Simulation summary

We ran r2SCAN+rVV10 on a Zr atom occupying a Co lattice site in inverse Heusler Fe₂CoGe (substituted fraction x = 1/8) and found that its substitution energy is 0.8 eV.

We ran HSE on Pd substituting for Cu (next to 1 Ag, 1 Co and 10 Cu) in CoAgCu5 [P1] (1 in 20) (remark: doubtful: it includes the strain energy of another functional's geometry) and found that its substitution energy is -0.7 eV.

We ran MACE-MPA-0 (machine-learned potential) on a Lu atom occupying a Pt lattice site in fct CoPt (substituted fraction x = 1/16) and found that its substitution energy is -0.5 eV.

We ran GGA-PBEsol on a Ge atom occupying an In lattice site in cubic Pd₃In [Pm3̄m] (substituted fraction x = 1/8) and found that its substitution energy is 0.2 eV.